Calculated properties

crystal; space group; case; theory; transition level ε(+2/+1) measured from the VBM [eV]; transition level ε(+2/+1) measured down from the CBM [eV]; transition level ε(+1/0) measured from the VBM [eV]
tetragonal scheelite bismuth vanadium tetraoxide; I4_1/a; vanadium interstitial; r2SCAN with HSE06 band edges; 2.45; 0.83; 2.62